First-principles data

crystal; space group; method; result
Y4In2CN; P-3m1; r2SCAN meta-GGA; "states at the Fermi level per eV per atom of its element (Y 4d) 0.56; states at the Fermi level per eV per atom of its element (In 5s) 0.050; states at the Fermi level per eV per atom of its element (In 5p) 0.43; states at the Fermi level per eV per atom of its element (C 2p) 0.040; states at the Fermi level per eV per atom of its element (N 2p) 0.038"
monoclinic CaLaC₄; C2/m; r2SCAN meta-GGA; "states at the Fermi level per eV per atom of its element (Ca 3d) 0.11; states at the Fermi level per eV per atom of its element (La 5d) 0.43; states at the Fermi level per eV per atom of its element (La 4f) 0.067; states at the Fermi level per eV per atom of its element (C 2p) 0.11"
Y4CoPd; C2/c; r2SCAN meta-GGA; "states at the Fermi level per eV per atom of its element (Y 4d) 0.72; states at the Fermi level per eV per atom of its element (Co 3d) 0.30; states at the Fermi level per eV per atom of its element (Pd 4d) 0.12"
Ca3Pd2Au9; Immm; r2SCAN meta-GGA; "states at the Fermi level per eV per atom of its element (Ca 3d) 0.24; states at the Fermi level per eV per atom of its element (Pd 4d) 0.27; states at the Fermi level per eV per atom of its element (Au 5d) 0.084"
monoclinic Na₅Mg₂Tl₄; P2/m; r2SCAN meta-GGA; "states at the Fermi level per eV per atom of its element (Tl 6s) 0.075; states at the Fermi level per eV per atom of its element (Tl 6p) 0.79"
hexagonal Sr₂Ag₇In₁₂; P6̄; r2SCAN meta-GGA; "states at the Fermi level per eV per atom of its element (Sr 4d) 0.38; states at the Fermi level per eV per atom of its element (Ag 4d) 0.055; states at the Fermi level per eV per atom of its element (In 5s) 0.10; states at the Fermi level per eV per atom of its element (In 5p) 0.39"
Sr2FeIr2; Immm; r2SCAN meta-GGA; "states at the Fermi level per eV per atom of its element (Sr 4d) 0.22; states at the Fermi level per eV per atom of its element (Fe 3d) 0.43; states at the Fermi level per eV per atom of its element (Ir 5d) 0.49"
hexagonal PaCo₆Si₄; P6̄m2; r2SCAN meta-GGA; "states at the Fermi level per eV per atom of its element (Pa 6d) 0.27; states at the Fermi level per eV per atom of its element (Pa 5f) 0.41; states at the Fermi level per eV per atom of its element (Co 3d) 0.51; states at the Fermi level per eV per atom of its element (Si 3p) 0.16"
trigonal Mg₆Ir₂Cu; P3̄m1; r2SCAN meta-GGA; "states at the Fermi level per eV per atom of its element (Ir 5d) 0.57; states at the Fermi level per eV per atom of its element (Cu 3d) 0.084"
hexagonal Sc₂BiSb; P6₃/mmc; r2SCAN+rVV10; "states at the Fermi level per eV per atom of its element (Sc 3d) 0.28; states at the Fermi level per eV per atom of its element (Bi 6s) 0.001; states at the Fermi level per eV per atom of its element (Bi 6p) 0.094; states at the Fermi level per eV per atom of its element (Sb 5s) 0.001; states at the Fermi level per eV per atom of its element (Sb 5p) 0.060"
hexagonal Zr₅Ge₄; P6₃/mcm; r2SCAN meta-GGA; "states at the Fermi level per eV per atom of its element (Zr 4d) 0.61; states at the Fermi level per eV per atom of its element (Ge 4s) 0.009; states at the Fermi level per eV per atom of its element (Ge 4p) 0.14"
tetragonal La₂Ni₃ZnSi₄; P4̄m2; r2SCAN meta-GGA; "states at the Fermi level per eV per atom of its element (La 5d) 0.51; states at the Fermi level per eV per atom of its element (La 4f) 0.076; states at the Fermi level per eV per atom of its element (Ni 3d) 0.39; states at the Fermi level per eV per atom of its element (Zn 3d) 0.015; states at the Fermi level per eV per atom of its element (Si 3p) 0.28"